DFT results

Within PET-MAD-S 1.6 (machine-learned potential), ordered CaCuP0.5As0.5 (P-6m2) is found to have a lowest optical phonon at the zone centre (negative if imaginary) of 91.53 cm⁻¹.
Within DFT (r2SCAN), the Ba-Cu-In compound BaCu5In (I-4m2) is found to have an interband ε2 (3 eV) of 11 and an interband ε2 (5 eV) of 5.2.